Q: What does r²SCAN give for a (10-11)-oriented surface of Hf9Re4As (P63/mmc, no. 194)?
A: The surface energy is 2.33 J/m2.

Q: What does r²SCAN give for a (012)-oriented surface of SnGe4O10 (P-1, no. 2)?
A: The surface energy is 1.21 J/m2.

Task: estimate the r²SCAN result for a (100)-oriented surface of orthorhombic FeS2 (S-terminated, with Fe beneath).
Answer: surface energy 1.77 J/m2

Task: estimate the r²SCAN result for the (010) surface of InSn5 (Cmmm) (7.2 Å film) (remark: doubtful).
Answer: surface energy 0.44 J/m2

Task: estimate the PBEsol result for a (331)-oriented surface of PtAlSi (F-43m, no. 216).
Answer: surface energy 1.50 J/m2

Task: estimate the r2SCAN+rVV10 result for a (001)-oriented surface of Pb2InI5 (I4/mcm, no. 140).
Answer: surface energy 0.17 J/m2

Task: estimate the r²SCAN result for the (010) surface of V3GeN (Cmcm) (ending in Ge over 2 V).
Answer: surface energy 2.35 J/m2

Q: What does r²SCAN give for a (112)-oriented surface of Tm3Pt2Ga9 (Immm, no. 71)?
A: The surface energy is 1.23 J/m2.